Calculated properties

At the HSE06+D3 level, rhombohedral CaCdInOHS₃ [R3m] shows a magnetization M of 0.00 μB/atom.